Computed values

| formula | space group | functional | reflectance at a wavelength of 450 nm [%] | reflectance at a wavelength of 550 nm [%] | reflectance at a wavelength of 633 nm [%] | reflectance at a wavelength of 650 nm [%] |
|---|---|---|---|---|---|---|
| Li4Pd3Si | R32, no. 155 | r²SCAN | 51 | 49 | 53 | 54 |
| La5BiS4 | C2/m, no. 12 | r2SCAN+rVV10 | 25 | 22 | 18 | 20 |
| La2CoGaC | P4/mmm, no. 123 | r²SCAN | 51 | 53 | 59 | 60 |
| La3Ag4Ga2 | C2/m | r²SCAN | 46 | 58 | 61 | 62 |
| Ni5GeB2 | I4/mcm | r²SCAN | 42 | 55 | 58 | 59 |
| Y3Zn8In | R3m | r²SCAN | 62 | 70 | 71 | 71 |
| Zr2AgSn | P4/mmm, no. 123 | r²SCAN | 43 | 44 | 45 | 46 |
| ScMn4Al8 | I4/mmm, no. 139 | r²SCAN | 52 | 54 | 57 | 57 |
| BaCa2Si2 | P21/m, no. 11 | r²SCAN | 48 | 47 | 42 | 42 |
| BiScSbO6 | P-31c, no. 163 | r²SCAN | 16 | 20 | 16 | 16 |
| La2Ni6ZnGe | C2/m, no. 12 | r²SCAN | 52 | 60 | 63 | 64 |
| Mg5Au6 | Immm, no. 71 | r²SCAN | 84 | 84 | 83 | 83 |